| compound | space group | method | theoretical band gap [eV] |
|---|---|---|---|
| Bi₂CuAgO₂Se₂ | P4̄m2 | AM05 | 0.24 |